{"formula": "CaPt3P", "sg": "P4/nmm", "xc": "r²SCAN", "field gradient Vzz (Ca) [×10²¹ V/m²]": 1.24, "field gradient's asymmetry (Ca)": 0.00, "quadrupole coupling size (Ca) [MHz]": 1.22, "highest NQR line (Ca) [MHz]": 0.262, "field gradient Vzz (P) [×10²¹ V/m²]": -1.80, "field gradient's asymmetry (P)": 0.00}
{"formula": "MgCN2", "sg": "P6_3/mmc", "xc": "r²SCAN", "field gradient Vzz (N) [×10²¹ V/m²]": 1.98, "field gradient's asymmetry (N)": 0.00, "quadrupole coupling size (N) [MHz]": 0.977, "highest NQR line (N) [MHz]": 0.733}
{"formula": "TaWTe4", "sg": "Cm", "xc": "r2SCAN+rVV10", "field gradient Vzz (Ta) [×10²¹ V/m²]": -10.3, "field gradient's asymmetry (Ta)": 0.41, "quadrupole coupling size (Ta) [MHz]": 789, "highest NQR line (Ta) [MHz]": 166, "field gradient Vzz (W) [×10²¹ V/m²]": -16.2, "field gradient's asymmetry (W)": 0.90}
{"formula": "RbK3In2Br6", "sg": "C2/m", "xc": "r2SCAN+rVV10", "field gradient Vzz (Rb) [×10²¹ V/m²]": -0.66, "field gradient's asymmetry (Rb)": 0.72, "quadrupole coupling size (Rb) [MHz]": 2.12, "highest NQR line (Rb) [MHz]": 1.15, "field gradient Vzz (In) [×10²¹ V/m²]": -0.43, "field gradient's asymmetry (In)": 0.06}
{"formula": "Sr2Sn2Bi", "sg": "Cmmm", "xc": "r2SCAN+rVV10", "field gradient Vzz (Bi) [×10²¹ V/m²]": 106, "field gradient's asymmetry (Bi)": 0.14, "quadrupole coupling size (Bi) [MHz]": 1078, "highest NQR line (Bi) [MHz]": 179}
{"formula": "monazite-type LaVO4", "xc": "r²SCAN", "field gradient Vzz (La) [×10²¹ V/m²]": 12.7, "field gradient's asymmetry (La)": 0.42, "quadrupole coupling size (La) [MHz]": 63.0, "highest NQR line (La) [MHz]": 13.3, "field gradient Vzz (V) [×10²¹ V/m²]": -4.30, "field gradient's asymmetry (V)": 0.65}
{"formula": "Pb3Fe2(PO4)4", "sg": "P21/c", "xc": "r2SCAN+U", "field gradient Vzz (Fe) [×10²¹ V/m²]": -1.64, "field gradient's asymmetry (Fe)": 0.19}
{"formula": "Ni2Te3Se", "sg": "C2/m", "xc": "r2SCAN+rVV10", "field gradient Vzz (Se) [×10²¹ V/m²]": 3.06, "field gradient's asymmetry (Se)": 0.38}